Simulation summary

## SI2O6 (C2/c), C on O's site, site 8f at 0.02 0.36 0.15
r2SCAN+rVV10 with HSE06 band edges results
remark: further charges may be stable
PL band width W(300 K) for electron capture by the 0 state: 0.47 eV

## tetragonal HfBaN2 (P4/nmm, no. 129), antisite barium on the hafnium sublattice
r2SCAN with HSE06 band edges results
free-to-bound emission linewidth at room temperature (hole capture in charge state -2): 0.40 eV

## monoclinic TiCu2Se3 (C2/m, no. 12), iron-for-copper substitution, site 4i at 0.04 0 0.16
r2SCAN with HSE06 band edges results
PL band width W(300 K) for electron capture by the +1 state: 0.22 eV

## rhombohedral Cd4MgS5 (R3m, no. 160), nitrogen-for-sulfur substitution, site 3a at 0 0 0.35
r2SCAN+rVV10 with HSE06 band edges results
remark: further charges may be stable
PL band width W(300 K) for electron capture by the 0 state: 0.43 eV

## rhombohedral Sr6YAlB6O18 (R-3, no. 148), lanthanum-for-strontium substitution
r2SCAN with HSE06 band edges results
remark: further charges may be stable
free-to-bound emission linewidth at room temperature (hole capture in charge state -1): 1.00 eV

## Sr6Sc2Al4O15 (C2), Fe on Sc's site
r2SCAN with HSE06 band edges results
free-to-bound emission linewidth at room temperature (hole capture in charge state -1): 0.70 eV

## CaSn2F6 (P-1), Li on Ca's site
r2SCAN+rVV10 with HSE06 band edges results
PL band width W(300 K) for electron capture by the 0 state: 0.68 eV

## orthorhombic strontium thioindate (Fddd, no. 70), nitrogen-for-sulfur substitution, site 32h at 0.01 0.0 0.16
r2SCAN+rVV10 with HSE06 band edges results
PL band width W(300 K) for electron capture by the 0 state: 0.47 eV

## monoclinic ZrKCsS3 (C2/c, no. 15), niobium-for-zirconium substitution
r2SCAN+rVV10 with HSE06 band edges results
free-to-bound emission linewidth at room temperature (hole capture in charge state 0): 0.42 eV

## monoclinic Ga2Cu2TeS3 (C2, no. 5), silicon-for-gallium substitution
r2SCAN with HSE06 band edges results
remark: further charges may be stable
free-to-bound emission linewidth at room temperature (hole capture in charge state -1): 0.36 eV

## rhombohedral Ga2MgSe2S2 (R-3m, no. 166), nitrogen-for-sulfur substitution
r2SCAN+rVV10 with HSE06 band edges results
remark: further charges may be stable
PL band width W(300 K) for electron capture by the 0 state: 0.45 eV

## cubic AlGa3P4 (P-43m, no. 215), antisite phosphorus on the gallium sublattice
HSE06 results
free-to-bound emission linewidth at room temperature (hole capture in charge state +1): 0.31 eV

## double perovskite MgLa2GeO6, erbium-for-lanthanum substitution
r2SCAN with HSE06 band edges results
PL band width W(300 K) for electron capture by the +1 state: 0.73 eV

## triclinic barium hexafluoroarsenate (P1, no. 1), hydrogen interstitial defect
r2SCAN+rVV10 with HSE06 band edges results
free-to-bound emission linewidth at room temperature (hole capture in charge state -1): 0.82 eV

## trigonal Mg2BaSb2 (P-3m1, no. 164), oxygen-for-antimony substitution
r2SCAN+rVV10 with HSE06 band edges results
free-to-bound emission linewidth at room temperature (hole capture in charge state 0): 0.31 eV

## 2H-CuYO2 (P6_3/mmc, no. 194), hydrogen interstitial defect
r2SCAN with HSE06 band edges results
free-to-bound emission linewidth at room temperature (hole capture in charge state -1): 0.46 eV

## tetragonal ZnSrF4 (I4_1/a, no. 88), strontium vacancy
r2SCAN with HSE06 band edges results
PL band width W(300 K) for electron capture by the -1 state: 1.02 eV

## rutile titanium(IV) oxide (P4_2/mnm, no. 136), copper-for-titanium substitution
r2SCAN with HSE06 band edges results
remark: further charges may be stable
PL band width W(300 K) for electron capture by the -1 state: 0.56 eV

## triclinic AgBi3O10P2 (P1, no. 1), tin-for-bismuth substitution, site 1a at 0.18 0.59 0.07
r2SCAN with HSE06 band edges results
PL band width W(300 K) for electron capture by the 0 state: 0.66 eV

## orthorhombic calcium selenogallate (Fddd, no. 70), antisite gallium on the calcium sublattice, site 8a at 0.12 0.12 0.12
r2SCAN with HSE06 band edges results
PL band width W(300 K) for electron capture by the 0 state: 0.43 eV

## Li4SeO5 (C2/c), F on O's site, site 8f at 0.18 0.33 0.66
r2SCAN with HSE06 band edges results
free-to-bound emission linewidth at room temperature (hole capture in charge state 0): 0.88 eV

## chalcopyrite magnesium silicon arsenide, antisite arsenic on the silicon sublattice
r2SCAN with HSE06 band edges results
free-to-bound emission linewidth at room temperature (hole capture in charge state 0): 0.24 eV

## monoclinic Na2CaP2S6·8H2O (C2/c, no. 15), fluorine-for-oxygen substitution, site 8f at 0.01 0.04 0.65
r2SCAN+rVV10 with HSE06 band edges results
free-to-bound emission linewidth at room temperature (hole capture in charge state 0): 0.73 eV

## monoclinic Cu3KTe2 (C2/m, no. 12), zinc-for-copper substitution, site 4i at 0.09 0 0.41
r2SCAN with HSE06 band edges results
free-to-bound emission linewidth at room temperature (hole capture in charge state 0): 0.26 eV